Computed values

Task: estimate the r²SCAN+rVV10 result for monoclinic Tl3Bi2MnSe6 (C2/m).
Answer: energy above the ground-state hull 25 meV/atom, cohesive energy per atom 3.19 eV per atom, N(E_F) 0.31 per eV per atom, band value of the electronic specific heat coefficient 8.9 mJ/(mol K²), volumetric mass density 7.92 g/cm³ and formation energy with SOC -0.460 eV per atom

Task: estimate the r2SCAN result for hexagonal Ti4GaC2S (P-6m2).
Answer: energy above the ground-state hull 7 meV/atom, cohesive energy per atom 6.10 eV per atom, N(E_F) 0.27 per eV per atom, band value of the electronic specific heat coefficient 5.04 mJ/(mol K²) and volumetric mass density 5.04 g/cm³

Task: estimate the r2SCAN result for Ti4Mo2Ge3C3 (C2/c).
Answer: energy above the ground-state hull 37 meV/atom, cohesive energy per atom 6.03 eV per atom, N(E_F) 0.48 per eV per atom, band value of the electronic specific heat coefficient 13.4 mJ/(mol K²) and volumetric mass density 6.68 g/cm³

Q: What does r2SCAN give for orthorhombic CaAg2Al5 (Immm)?
A: The energy above the ground-state hull is 34 meV/atom, the cohesive energy per atom is 3.42 eV per atom, the N(E_F) is 0.26 per eV per atom, the band value of the electronic specific heat coefficient is 4.96 mJ/(mol K²) and the volumetric mass density is 4.25 g/cm³.

Task: estimate the r2SCAN result for CaPt4Ga6 (P-6m2).
Answer: energy above the ground-state hull 14 meV/atom, cohesive energy per atom 4.57 eV per atom, N(E_F) 0.35 per eV per atom, band value of the electronic specific heat coefficient 9.2 mJ/(mol K²), volumetric mass density 10.99 g/cm³ and formation energy with SOC -0.746 eV per atom

Q: What does r2SCAN give for YSc5Rh4 (P4/mmm)?
A: The energy above the ground-state hull is 43 meV/atom, the cohesive energy per atom is 5.43 eV per atom, the N(E_F) is 0.68 per eV per atom, the band value of the electronic specific heat coefficient is 16.1 mJ/(mol K²) and the volumetric mass density is 6.34 g/cm³.

Q: What does r2SCAN give for tetragonal CeZn2Al2 (I4/mmm)?
A: The energy above the ground-state hull is 0.0 meV/atom, the cohesive energy per atom is 3.29 eV per atom, the N(E_F) is 0.34 per eV per atom, the band value of the electronic specific heat coefficient is 4.05 mJ/(mol K²) and the volumetric mass density is 5.62 g/cm³.

Task: estimate the r²SCAN+rVV10 result for monoclinic MnSeS (C2/m).
Answer: energy above the ground-state hull 10 meV/atom, cohesive energy per atom 3.81 eV per atom, N(E_F) 0.12 per eV per atom, band value of the electronic specific heat coefficient 0.84 mJ/(mol K²) and volumetric mass density 4.54 g/cm³

Task: estimate the r2SCAN result for hexagonal Y3Sc2Ge3 (P6_3/mcm).
Answer: energy above the ground-state hull 2 meV/atom, cohesive energy per atom 4.93 eV per atom, N(E_F) 0.48 per eV per atom, band value of the electronic specific heat coefficient 9.04 mJ/(mol K²) and volumetric mass density 5.19 g/cm³

Task: estimate the r2SCAN result for tetragonal ScHfCoRu (P4mm).
Answer: energy above the ground-state hull 14 meV/atom, cohesive energy per atom 5.93 eV per atom, N(E_F) 0.29 per eV per atom, band value of the electronic specific heat coefficient 2.76 mJ/(mol K²), volumetric mass density 9.83 g/cm³ and formation energy with SOC -0.581 eV per atom

Task: estimate the r2SCAN result for hexagonal SrPdGe (P-6m2).
Answer: energy above the ground-state hull 65 meV/atom, cohesive energy per atom 3.99 eV per atom, N(E_F) 0.71 per eV per atom, band value of the electronic specific heat coefficient 5.01 mJ/(mol K²) and volumetric mass density 6.09 g/cm³

Q: What does r2SCAN give for rhombohedral Zr3TaV8 (R3m)?
A: The energy above the ground-state hull is 73 meV/atom, the cohesive energy per atom is 5.16 eV per atom, the N(E_F) is 1.51 per eV per atom, the band value of the electronic specific heat coefficient is 42.8 mJ/(mol K²), the volumetric mass density is 7.26 g/cm³ and the formation energy with SOC is 0.037 eV per atom.

Q: What does r2SCAN give for monoclinic Ti5Nb2 (C2/c)?
A: The energy above the ground-state hull is 77 meV/atom, the cohesive energy per atom is 5.11 eV per atom, the N(E_F) is 0.98 per eV per atom, the band value of the electronic specific heat coefficient is 16.17 mJ/(mol K²) and the volumetric mass density is 5.75 g/cm³.

Task: estimate the r2SCAN result for cubic MgHfPdAg (F-43m).
Answer: energy above the ground-state hull 81 meV/atom, cohesive energy per atom 4.13 eV per atom, N(E_F) 0.57 per eV per atom, band value of the electronic specific heat coefficient 5.40 mJ/(mol K²), volumetric mass density 9.75 g/cm³ and formation energy with SOC -0.367 eV per atom

Task: estimate the r2SCAN result for tetragonal Ti2MoSn (P4/mmm).
Answer: energy above the ground-state hull 60 meV/atom, cohesive energy per atom 4.88 eV per atom, N(E_F) 0.48 per eV per atom, band value of the electronic specific heat coefficient 4.56 mJ/(mol K²), volumetric mass density 7.55 g/cm³ and formation energy with SOC -0.312 eV per atom

Q: What does r2SCAN give for tetragonal Fe4Rh (I4/mmm)?
A: The energy above the ground-state hull is 0.0 meV/atom, the cohesive energy per atom is 4.95 eV per atom, the N(E_F) is 0.39 per eV per atom, the band value of the electronic specific heat coefficient is 4.60 mJ/(mol K²) and the volumetric mass density is 8.72 g/cm³.

Q: What does r2SCAN give for Hf3RuGa3 (Cmcm)?
A: The energy above the ground-state hull is 74 meV/atom, the cohesive energy per atom is 5.42 eV per atom, the N(E_F) is 0.48 per eV per atom, the band value of the electronic specific heat coefficient is 7.98 mJ/(mol K²), the volumetric mass density is 11.43 g/cm³ and the formation energy with SOC is -0.575 eV per atom.

Q: What does r²SCAN+rVV10 give for monoclinic La4PtPS2 (P2/m)?
A: The energy above the ground-state hull is 86 meV/atom, the cohesive energy per atom is 6.04 eV per atom, the N(E_F) is 0.66 per eV per atom, the band value of the electronic specific heat coefficient is 12.56 mJ/(mol K²), the volumetric mass density is 6.62 g/cm³ and the formation energy with SOC is -1.936 eV per atom.

Q: What does r2SCAN give for Sc2V3Ge4 (Pnma)?
A: The energy above the ground-state hull is 0.0 meV/atom, the cohesive energy per atom is 4.86 eV per atom, the N(E_F) is 0.37 per eV per atom, the band value of the electronic specific heat coefficient is 7.83 mJ/(mol K²) and the volumetric mass density is 6.13 g/cm³.

Task: estimate the r2SCAN result for orthorhombic YMg (Cmmm).
Answer: energy above the ground-state hull 42 meV/atom, cohesive energy per atom 2.99 eV per atom, N(E_F) 0.56 per eV per atom, band value of the electronic specific heat coefficient 2.66 mJ/(mol K²) and volumetric mass density 3.37 g/cm³

Q: What does r2SCAN give for Ba2Ag2In (P4/mbm)?
A: The energy above the ground-state hull is 82 meV/atom, the cohesive energy per atom is 2.77 eV per atom, the N(E_F) is 0.75 per eV per atom, the band value of the electronic specific heat coefficient is 8.85 mJ/(mol K²) and the volumetric mass density is 6.15 g/cm³.

Task: estimate the r2SCAN result for orthorhombic ZrTaB2 (Amm2).
Answer: energy above the ground-state hull 52 meV/atom, cohesive energy per atom 7.30 eV per atom, N(E_F) 0.31 per eV per atom, band value of the electronic specific heat coefficient 2.96 mJ/(mol K²), volumetric mass density 9.89 g/cm³ and formation energy with SOC -0.789 eV per atom

Task: estimate the r2SCAN result for Ba2Pd5Si4 (Fmmm).
Answer: energy above the ground-state hull 69 meV/atom, cohesive energy per atom 4.62 eV per atom, N(E_F) 0.42 per eV per atom, band value of the electronic specific heat coefficient 10.9 mJ/(mol K²) and volumetric mass density 6.83 g/cm³

Q: What does r2SCAN give for orthorhombic Y4NiIr3 (Pmmm)?
A: The energy above the ground-state hull is 40 meV/atom, the cohesive energy per atom is 6.05 eV per atom, the N(E_F) is 0.42 per eV per atom, the band value of the electronic specific heat coefficient is 7.84 mJ/(mol K²), the volumetric mass density is 10.41 g/cm³ and the formation energy with SOC is -0.722 eV per atom.